First-principles data

- NaIr2Ga2 [P4/mbm]: r²SCAN resistivity–mean free path product along the worst axis 23.6 ×10⁻¹⁶ Ω m²
- Mg3ZnO4 [C2/m]: PET-OMat-S (machine-learned potential) V/N 9.8 Å^3/atom
- In2Ga2Se3Te, sheet: HSE (remark: doubtful) CBM depth below vacuum 4.23 eV
- Co2AlGe2 [P-3m1]: r²SCAN calculated band gap E_g 0.00 eV